Computed values

compound & symmetry & functional & result \\
\hline
trigonal Cu2AsBr & P3m1 & PET-OMat-S (machine-learned potential) & conventional cell volume (4 atoms) 84.12 Å³ \\
hexagonal SiSe2 & P6_222 & r²SCAN & conventional cell volume (9 atoms) 285.6 Å³ \\
monoclinic ordered W0.25Mo0.75TeS0.25Se0.75 & Pm & rev-vdW-DF2 & unit cell volume (12 atoms) 276.3 Å³ \\
α-cristobalite SiO2 & - & WC & unit cell volume (Z = 4) 160.3 Å³ \\
cubic CoTe & F-43m & r²SCAN & volume of the unit cell (Z = 4) 209.8 Å³ \\
trigonal Na2PdC2 & P-3m1 & PET-OMat-S+D3(BJ) (machine-learned potential) & volume of the unit cell 87.75 Å³; number of atoms in the cell 5 \\
rhombohedral BiAl2AsO6 & R3 & r²SCAN+rVV10 & cell volume V (hexagonal axes, 30 atoms) 390.3 Å³; volume per atom 13.01 Å³ \\
trigonal Ca3MoO5 & P3 & r²SCAN & cell volume V (27 atoms) 354.2 Å³ \\
rhombohedral Na2Sb2O3S3 & R3 & PBEsol & unit cell volume (hexagonal axes, 30 atoms) 553.8 Å³ \\
monoclinic ZnAlSiN3 & P2_1 & MS-B86bl & cell volume V (Z = 2) 126.6 Å³ \\
Al17Mo4S32 & R3m & r²SCAN & cell volume (hexagonal axes) 2902 Å³; number of formula units Z 3; volume per atom 18.25 Å³ \\
tetragonal ordered CdS0.5Se0.5 & P-4m2 & PET-MAD-S 1.6 (machine-learned potential) & unit cell volume (4 atoms) 108.2 Å³; volume per atom 27.04 Å³ \\
orthorhombic Y4P3 & Cmmm & r²SCAN+rVV10 & cell volume V (Z = 2) 351.1 Å³ \\
monoclinic BaCaY2S5 & P2_1/m & r²SCAN & cell volume 467.3 Å³; number of formula units Z 2 \\
monoclinic Sr2Ta2O7 & C2/m & r²SCAN & unit cell volume (22 atoms) 392.0 Å³ \\
tetragonal ZrTi2AgN & P4/mmm & PBEsol & unit cell volume (5 atoms) 74.96 Å³ \\